Q: What does DFT-r2SCAN give for A15 Mo3Sn [Pm-3n] (at 600 K)?
A: The size of cubic forces relative to harmonic forces in per cent for classical thermal motion is 16, the percentage contribution of four-phonon processes to the scattering of heat-carrying phonons is 7 and the percentage contribution of tunneling to thermal conductivity is 4.

Q: What does r²SCAN+rVV10 give for AgIn5Te8 [P-42m] (at 600 K)?
A: The κ_lat (a axis) is 1.0 W/m-K, the lattice thermal conductivity along the b axis is 1.0 W/m-K and the lattice thermal conductivity along the c axis is 0.53 W/m-K.